Formula, Symmetry, Method, Result
Cs3Te2S, C2/m, r²SCAN+rVV10, density 4.04 g/cm³; energy above competing phases 75 meV/atom; cohesive energy 2.79 eV/atom
amorphous Te0.64Ge0.21Si0.15, -, a learned potential, density 4.804 g/cm³; number density 28.610 atoms/nm³; mean coordination 2.761
BaSrY2S5, C2/m, r²SCAN, density 3.95 g/cm³; energy above competing phases 37 meV/atom; cohesive energy 5.43 eV/atom
Sc3AuGa3Si2, P-62m, r²SCAN, density 6.338 g/cm³; mean distance to the nearest neighbour 2.631 Å; lattice constant a 6.671 Å; lattice constant c 4.060 Å; mean distance from the Au site to its 9 nearest neighbours 2.704 Å